DFT results

RbGdSiSe$_4$ [P2$_1$] by r²SCAN+rVV10 -> avg. Bader charge (Rb) 0.83 e, avg. Bader charge (Gd) 1.89 e, avg. Bader charge (Si) 2.26 e, avg. Bader charge (Se) -1.24 e
Cu$_6$Zn$_3$Sn$_3$Se$_4$S$_8$ [Cm], substitutional Sb impurity at the Sn site, site 2a at 0.0 0 0.51 by r²SCAN with HSE06 band edges -> (0/+) CTL above the VBM 0.53 eV, (0/+) CTL below the CBM 0.40 eV
La2OSe2 [Pnma] by r²SCAN+rVV10 -> main component V$_{zz}$ of the EFG tensor at O -0.33 ×10²¹ V/m², η$_Q$(O) 0.18, magnitude of e²qQ/h at the O site 0.202 MHz, highest zero-field quadrupole resonance frequency of the O nuclei 0.060 MHz
NbW [Fd$\bar{3}$m] by rMS-RPBEl -> density of states within about 0.2 eV of the Fermi energy 0.629 states/eV per atom, average Fermi velocity 7.549 10⁵ m/s, relative total energy (Cmmm phase taken as zero) -20.13 meV per atom
TiRu$_2$Al$_5$ [Pmmm] by HSE12s -> calculated electronic band gap 0.00 eV
LaPd$_4$Zn [Cmmm] by r2SCAN -> second-order elastic constant C$_{44}$ 28.2 GPa, second-order elastic constant C$_{55}$ 59.7 GPa, second-order elastic constant C$_{66}$ 33.7 GPa
Pt$_3$In/a-ZrO$_2$ by r²SCAN with HSE06 band edges (remark: a learned potential made the glass; doubtful) -> Schottky barrier height for holes 3.145 eV
Sc$_4$HfRu [P4/mmm] by r2SCAN -> Sc–Ru nearest-neighbor distance 2.74 Å, Sc–Hf nearest-neighbor distance 3.15 Å